First-principles data

The (100) surface of Ta2NbGe2 in P4/mbm (6.8 Å film) was studied in PBEsol+DMFT, where its γel equals 15.145 mJ/(mol K²).

Within PBEsol+DMFT, a tetragonal IrCo(001) slab in I41/amd (3.7 Å slab) is found to have a γel of 21.22 mJ/(mol K²).

Within PBEsol+DMFT, orthorhombic VSTe in I212121 (constrained to the SnSTe lattice) is found to have a γel of 56.49 mJ/(mol K²).

Within r2SCAN+rVV10, monoclinic Ca3RhBi3 in C2/m is found to have a hull distance of 88 meV atom⁻¹, a cohesive energy Ec of 3.63 eV/atom, a density of states at the Fermi level of 0.53 per eV per atom, an unrenormalized Sommerfeld coefficient γ0 of 8.75 mJ/(mol K²), a crystallographic density Dx of 7.20 g/cm³ and an E_form (SOC) of -0.732 eV/atom.

tetragonal HfZr4C4 in I4/m was studied in DFT (r2SCAN), where its hull distance equals 36 meV atom⁻¹, its cohesive energy Ec equals 7.56 eV/atom, its density of states at the Fermi level equals 0.24 per eV per atom, its unrenormalized Sommerfeld coefficient γ0 equals 5.04 mJ/(mol K²), its crystallographic density Dx equals 7.54 g/cm³ and its E_form (SOC) equals -0.936 eV/atom.

Pt3Ga2Sn in P21/m was studied in DFT (r2SCAN), where its hull distance equals 84 meV atom⁻¹, its cohesive energy Ec equals 4.92 eV/atom, its density of states at the Fermi level equals 0.27 per eV per atom, its unrenormalized Sommerfeld coefficient γ0 equals 3.78 mJ/(mol K²), its crystallographic density Dx equals 12.88 g/cm³ and its E_form (SOC) equals -0.555 eV/atom.

orthorhombic Y3Pd4In4 in Immm was studied in DFT (r2SCAN), where its hull distance equals 70 meV atom⁻¹, its cohesive energy Ec equals 4.27 eV/atom, its density of states at the Fermi level equals 0.58 per eV per atom, its unrenormalized Sommerfeld coefficient γ0 equals 15.1 mJ/(mol K²) and its crystallographic density Dx equals 8.00 g/cm³.

orthorhombic NbTcP in Pnma was studied in DFT (r2SCAN), where its hull distance equals 0.0 meV atom⁻¹, its cohesive energy Ec equals 6.16 eV/atom, its density of states at the Fermi level equals 0.67 per eV per atom, its unrenormalized Sommerfeld coefficient γ0 equals 4.74 mJ/(mol K²) and its crystallographic density Dx equals 8.49 g/cm³.

orthorhombic Nb4Ir5Ga in Pmmm was studied in DFT (r2SCAN), where its hull distance equals 69 meV atom⁻¹, its cohesive energy Ec equals 6.97 eV/atom, its density of states at the Fermi level equals 0.67 per eV per atom, its unrenormalized Sommerfeld coefficient γ0 equals 15.7 mJ/(mol K²), its crystallographic density Dx equals 14.98 g/cm³ and its E_form (SOC) equals -0.546 eV/atom.

CsFe2Cl8 in C2/m was studied in r2SCAN+U+rVV10, where its hull distance equals 104 meV atom⁻¹, its density of states at the Fermi level equals 0.12 per eV per atom, its unrenormalized Sommerfeld coefficient γ0 equals 3.0 mJ/(mol K²) and its crystallographic density Dx equals 2.62 g/cm³.

PaCuPO in P4/nmm was studied in DFT (r2SCAN), where its hull distance equals 0.0 meV atom⁻¹, its cohesive energy Ec equals 6.07 eV/atom, its density of states at the Fermi level equals 0.48 per eV per atom, its unrenormalized Sommerfeld coefficient γ0 equals 4.52 mJ/(mol K²), its crystallographic density Dx equals 9.58 g/cm³ and its E_form (SOC) equals -1.961 eV/atom.

Within r2SCAN+rVV10, monoclinic Fr4CuSb2Cl12 in C2/m is found to have a hull distance of 0.0 meV atom⁻¹, a density of states at the Fermi level of 0.11 per eV per atom, an unrenormalized Sommerfeld coefficient γ0 of 4.9 mJ/(mol K²), a crystallographic density Dx of 4.67 g/cm³ and an E_form (SOC) of -1.632 eV/atom.

tetragonal VSn in I4/mmm was studied in PBEsol+DMFT, where its γel equals 6.036 mJ/(mol K²).

Within PBEsol+DMFT, a tetragonal NdTiGe(001) slab in P4/nmm (7.8 Å slab) is found to have a γel of 11.790 mJ/(mol K²).

Within r2SCAN+U+rVV10, hexagonal CsMnI3 in P63/mmc is found to have a constant-volume heat capacity at 50 K of 85.5 J/(mol K), a constant-volume heat capacity at 100 K of 111.0 J/(mol K), a constant-volume heat capacity at 200 K of 121.0 J/(mol K), a constant-volume heat capacity at 298 K of 123.0 J/(mol K), a constant-volume heat capacity at 600 K of 124.5 J/(mol K) and a constant-volume heat capacity at 1000 K of 124.5 J/(mol K).

tetragonal Ti5RhZn4 in P4/mmm was studied in DFT (r2SCAN), where its hull distance equals 56 meV atom⁻¹, its cohesive energy Ec equals 3.81 eV/atom, its density of states at the Fermi level equals 0.53 per eV per atom, its unrenormalized Sommerfeld coefficient γ0 equals 12.5 mJ/(mol K²) and its crystallographic density Dx equals 6.63 g/cm³.